* Ba5Ge2As (I4/mcm): DFT-r2SCAN electrons per atom (filled shells, As 4s) 1.8, band centre from the Fermi level (filled shells, As 4s) -10.11 eV, electrons per atom (filled shells, As 4p) 4.9, band centre from the Fermi level (filled shells, As 4p) -2.15 eV
* GdPtGe (Pnma): DFT-r2SCAN electrons per atom (filled shells, Ge 4s) 1.4, band centre from the Fermi level (filled shells, Ge 4s) -9.00 eV, electrons per atom (filled shells, Ge 4p) 3.0, band centre from the Fermi level (filled shells, Ge 4p) -3.16 eV